formula; symmetry; theory; remark; result
SrLiAs; P6₃/mmc; HSE06; -; cell volume (6 atoms) 142.1 Å³
elpasolite Cs2NaLaCl6; Fm-3m; r²SCAN+rVV10; -; "cell volume (Z = 4) 1294 Å³; volume per atom 32.34 Å³"
Nb₂NiBa₃O₉; P3̄m1; r2SCAN; -; "unit cell volume (15 atoms) 203.2 Å³; volume per atom 13.55 Å³"
GaLiCs₂H₄F₂; C2/m; PBE; -; "unit cell volume (Z = 2) 347.6 Å³; volume per atom 17.38 Å³"
Zn₂PdSc; Cmcm; r2SCAN; -; unit cell volume (Z = 4) 265.9 Å³
Ti₄CN₃; Cmmm; PBEsol; -; "cell volume V 150.9 Å³; number of atoms in the cell 16; volume per atom 9.434 Å³"
Hf2CrCN2; I4/mmm; MACE-MPA-0 (machine-learned potential); not the ground state; "volume of the conventional unit cell 129.1 Å³; number of atoms in the cell 12; volume per atom 10.76 Å³"
Al₂GaIn₇P₆As₄; C2; HSE06; -; "conventional cell volume 999.8 Å³; number of atoms in the cell 40"
Ag₂P₂O₇; C2/m; r2SCAN; -; "conventional cell volume 277.5 Å³; number of formula units Z 2"
Hf2V; P4/nmm; HSE06; -; "volume of the unit cell 118.1 Å³; number of formula units Z 2"
Cd₄Te₃Se; P4̄3m; PET-OMAD-S (machine-learned potential); -; "volume of the unit cell (8 atoms) 261.4 Å³; volume per atom 32.67 Å³"
CuRhLi; P3m1; PBE; -; "unit cell volume (Z = 2) 78.72 Å³; volume per atom 13.12 Å³"
Sn3Si4Ge; R3; r2SCAN; -; "conventional cell volume (hexagonal axes) 558.9 Å³; number of formula units Z 3"
Ge₉Se₁₆F₄; I4̄; r²SCAN+rVV10; -; "cell volume V 1560 Å³; number of formula units Z 2; volume per atom 26.90 Å³"
AuNaClI; Pmm2; MACE-MPA-0+D3(BJ) (machine-learned potential); -; conventional cell volume (Z = 1) 108.0 Å³
LuAu4; C2/m; MACE-MPA-0 (machine-learned potential); -; "volume of the unit cell (Z = 2) 189.5 Å³; volume per atom 18.95 Å³"
MgLiB₁₅C₃N₁₂; R3̄; r2SCAN; -; "cell volume (hexagonal axes) 1812 Å³; number of formula units Z 6"
Ti₃BO; Pnma; r2SCAN; -; "unit cell volume 230.0 Å³; number of atoms in the cell 20; volume per atom 11.50 Å³"
Hg₂ZnSeTe₂; P3m1; r²SCAN+D3(BJ); -; conventional cell volume (Z = 1) 183.6 Å³
In₂HoCsBr₆; R3; r²SCAN+rVV10; -; "unit cell volume (hexagonal axes) 1132 Å³; number of atoms in the cell 30"
SiTeH₂; P4/mmm; PBE; -; "unit cell volume (4 atoms) 63.95 Å³; volume per atom 15.99 Å³"
Gd2O3; P-4m2; rigid-ion Morse (force field); -; "cell volume (5 atoms) 88.30 Å³; volume per atom 17.66 Å³"
RuYSi; P4/nmm; r²SCAN+rVV10; -; "volume of the unit cell 114.0 Å³; number of formula units Z 2"
AlRe₈Ti₃; P3m1; r2SCAN; -; unit-cell volume (Z = 1) 192.2 Å³